Q: What does DFT (r2SCAN) give for Al1 B12 C2 (space group #8) (600 K)?
A: The median mean free path of heat-carrying phonons is 58 nm, the median velocity of the phonons responsible for heat conduction is 7.8 km/s and the median phonon lifetime (heat-carrying modes) is 5.9 ps.

Task: estimate the DFT (r2SCAN) result for HfTeO5 (space group C2/c) (at 600 K).
Answer: median mean free path of heat-carrying phonons 16 nm, median velocity of the phonons responsible for heat conduction 4.0 km/s and median phonon lifetime (heat-carrying modes) 3.6 ps